Calculated properties

formula & symmetry & system & theory & remark & result \\
\hline
TlAuI3 & C2/m & - & r2SCAN+rVV10 shifted to the HSE06 gap & - & computed absorption onset relative to the band gap 0.03 eV; direct optical absorption coefficient α at λ = 589 nm 30 per μm; ideal PCE at 0.5 μm absorber thickness (direct transitions only) 30.2 % \\
AuGe12Si16P3 & P1 & - & r²SCAN & - & Au 5d PDOS per atom integrated over occupied states 9.5; band center ε_5d − E_VBM of occupied Au states -4.99 eV; Ge 4s PDOS per atom integrated over occupied states 1.3; band center ε_4s − E_VBM of occupied Ge states -9.69 eV; Ge 4p PDOS per atom integrated over occupied states 2.7; band center ε_4p − E_VBM of occupied Ge states -4.18 eV \\
HgCdO2 & C2/m & electron carriers & r2SCAN + spin-orbit coupling & The undoped crystal's own electrons and holes change the coefficient by 10 μV/K or more up to 10¹⁸ per cm³ at 900 K, and the second set's often at heavier doping and lower temperature too. Those values hang on the gap, and on giving electrons and holes the same relaxation time. r2SCAN usually makes a gap too narrow. HSE06 gives these bands a gap of 1.97 eV & Seebeck coefficient α for a doping density of 1e+18/cm³ at 300 K -377 μV/K; Seebeck coefficient α for a doping density of 1e+19/cm³ at 300 K -189 μV/K; Seebeck coefficient α for a doping density of 1e+20/cm³ at 300 K -56 μV/K \\
YInS2 & R-3m & - & SOGGA & without LO-TO splitting & top zone-centre optical mode 261 cm⁻¹ \\
PdIn & P213 & (001) slab, 5.2 Å film & TM & doubtful & electronic density of states near the Fermi level (within about 0.2 eV) 0.540 states/eV per atom \\
Zr6PdIn & I4/mmm & - & r²SCAN & - & mean Bader charge on zirconium atoms 0.38 e; mean Bader charge on palladium atoms -1.41 e; mean Bader charge on indium atoms -0.88 e \\
In5As4Sb & I-4m2 & +2.4% uniaxial strain along [001] & PET-OMAD-S+D3(BJ) (machine-learned potential) & - & lowest Γ-point phonon frequency excluding acoustic modes (imaginary reported as negative) 34.31 cm⁻¹ \\
PbCd2MnO6 & P21/c & - & r2SCAN+U & - & average volume per atom 12 Å³/atom \\
Hg2BeTe3 & Cmc21 & at 300 K & r2SCAN+rVV10 & - & frequency ω at which the normalized cumulative κ_L reaches 50% 14 cm⁻¹; frequency ω at which the normalized cumulative κ_L reaches 90% 60 cm⁻¹ \\
HgCd4SeTe4 & R3m & +0.75% biaxial strain in the (0001) plane & PBEsol & - & average volume per atom 33 Å³/atom \\
CsCeSnSe3 & P21/m & - & r2SCAN+rVV10 & - & effective mass of electrons 0.46 mₑ \\
RuSbAs & Pmn21 & (100) slab, terminated by half a layer of RuSbAs, with RuSbAs beneath & r²SCAN & - & average surface stress (f_xx + f_yy)/2 (positive in tension) 0.8 N/m \\